r²SCAN gives amorphous Hf0.79Al0.15La0.06O1.895 (remark: a learned potential made the glass) a static dielectric constant of 18.448.